[PBEsol] Ru₃AlCo₃ [#160] (remark: not the ground state): unit-cell volume (hexagonal axes, 21 atoms) = 257.6 Å³
[r2SCANh] MoBO₃ [#167]: unit-cell volume (hexagonal axes) = 299.1 Å³, number of formula units Z = 6
[r²SCAN] La₂Pd₄InGe₃ [#115]: unit-cell volume (Z = 1) = 202.0 Å³, volume per atom = 20.20 Å³
[r2SCAN+rVV10] InSb [P-3m1]: unit-cell volume (Z = 6) = 419.9 Å³
[r²SCAN] GaAl₂B₃As₆ [#156]: unit-cell volume = 217.9 Å³, number of atoms in the cell = 12
[PBEsol] LaTiO3 [C2/m]: unit-cell volume = 295.4 Å³, number of atoms in the cell = 20
[r²SCAN] GdVO4 [I41/a]: unit-cell volume = 292.4 Å³, number of atoms in the cell = 24
[PBEsol] Rb₂TiBr₄I₂ [#12]: unit-cell volume = 616.9 Å³, number of formula units Z = 2
[HSE12s] Ta₂WMo [#123]: unit-cell volume = 66.31 Å³, number of formula units Z = 1
[HSE06+D3] C₆H₃I₂NO₃ [#2]: unit-cell volume (Z = 2) = 453.8 Å³
[HSE06] MgNiTh₂N₄ [#25]: unit-cell volume = 119.2 Å³, number of atoms in the cell = 8, volume per atom = 14.90 Å³
[LDA] CdBe2S3 [I-4m2]: unit-cell volume = 200.9 Å³, number of atoms in the cell = 12
[r2SCAN+rVV10] NiB₂O₄ [#15]: unit-cell volume = 212.0 Å³, number of formula units Z = 4
[mBEEF] Ta2VO6 [P42/mnm] (remark: not the ground state): unit-cell volume = 208.2 Å³, number of atoms in the cell = 18, volume per atom = 11.57 Å³
[PBEsol] In₃P₂As [#156]: unit-cell volume (6 atoms) = 157.7 Å³
[r2SCAN+rVV10] BaTe [#164]: unit-cell volume = 431.4 Å³, number of formula units Z = 5, volume per atom = 43.14 Å³